Computed values

With hybrid DFT (HSE06), we obtain for Cd1 Cu2 O4 Sn1 [C2] (remark: another spin order may be lower) a net moment of 1.00 μB/formula unit. Calculations on Mg7 N2 Sc1 [P-3m1] with DFT (PBEsol) yield a net moment of 0.00 μB/formula unit. With DFT (r2SCAN), we obtain for Gd2O3 [Cmce] a net moment of 0.00 μB/formula unit. With r2SCAN+rVV10, we obtain for Cu1 Pt1 S2 [P21] a net moment of 0.00 μB/formula unit. Calculations on NiPdPt2 [P4/mmm] with DFT (r2SCAN) yield a net moment of 2.06 μB/formula unit. Calculations on Al1 Mn1 Y1 [P4/nmm] with DFT (r2SCAN) (remark: other calculations of this phase find no net moment) yield a net moment of 3.03 μB/formula unit. Calculations on Mo1 O9 Ti1 W1 [P4mm] with hybrid DFT (HSE06) (remark: another spin order may be lower) yield a net moment of 2.00 μB/formula unit. With DFT (r2SCAN), we obtain for NaFe4Sb12 [Im-3] a net moment of 0.00 μB/formula unit. With PBE+D3(BJ), we obtain for Re1 S2 Sn1 Te2 [P-6m2] a net moment of 0.35 μB/formula unit. With r2SCAN+rVV10, we obtain for Br2 Ca2 O2 Zn1 [I4/mmm] a net moment of 0.00 μB/formula unit. With r2SCAN+rVV10, we obtain for I1 Pt1 Te1 [P42/mmc] a net moment of 0.00 μB/formula unit. With DFT (r2SCAN), we obtain for Ba1 Co2 Ge2 [I4/mmm] a net moment of 0.00 μB/formula unit. Calculations on Cr2 Cu1 Se4 [Fd-3m] with HSE03 yield a net moment of 5.62 μB/formula unit. Calculations on Ge1 O8 Zr3 [I-42m] with hybrid DFT (HSE06) yield a net moment of 0.00 μB/formula unit. Calculations on RuNi3Pt2 [P3m1] with BLYP (remark: another spin order may be lower) yield a net moment of 1.72 μB/formula unit. With r2SCAN+rVV10, we obtain for Ba1 F2 [P63/mmc] a net moment of 0.00 μB/formula unit. Calculations on Al12 Fe1 Mn1 [Amm2] with DFT (r2SCAN) yield a net moment of 0.00 μB/formula unit. With DFT (r2SCAN), we obtain for N2 Si1 Sr1 [I-42d] a net moment of 0.00 μB/formula unit. Calculations on Ca2Co3Au [R-3m] with DFT (r2SCAN) (remark: another spin order may be lower) yield a net moment of 3.95 μB/formula unit. With MS-B86bl, we obtain for Au3 Co3 Fe1 [R3m] (remark: another spin order may be lower) a net moment of 8.63 μB/formula unit. With DFT (r2SCAN), we obtain for WO3 [P63/mcm] a net moment of 0.00 μB/formula unit. Calculations on Al2 Ni3 Pt3 [Fmmm] with DFT (r2SCAN) (remark: another spin order may be lower) yield a net moment of 1.83 μB/formula unit. With r2SCAN+SOC, we obtain for Fe1 O6 Sc2 Sr1 [R-3] (remark: another spin order may be lower) a net moment of 2.00 μB/formula unit. With DFT (r2SCAN), we obtain for Al2 La3 Pd6 [Im-3m] a net moment of 1.30 μB/formula unit.